Formula & Space group & Case & Functional & Cleaving energy [J/m²] \\
\hline
orthorhombic As & - & isolated sheet, 1L & rev-vdW-DF2 & 0.51 \\
ordered Sb$_2$Se$_{1.5}$Te$_{1.5}$ & Pm, No. 6 & isolated sheet, 3 ML & MACE-MPA-0+D3(BJ) (machine-learned potential) & 0.47 \\
CdCl2 & R-3m & sheet, 2 layers & r2SCAN+D3(BJ) & 0.20 \\
SnBiSbTe$_4$ & C2/m, No. 12 & isolated sheet, 2 ML & rev-vdW-DF2 & 0.33 \\